DFT results

rhombohedral Ni9La2Ca (space group R3m) by r²SCAN -> d(log moment)/d(log volume) 2.20, inverse volume compressibility 120 GPa
Ba8AgO2 (space group C2/c) by r²SCAN+rVV10 -> d(log moment)/d(log volume) -0.50, inverse volume compressibility 10.0 GPa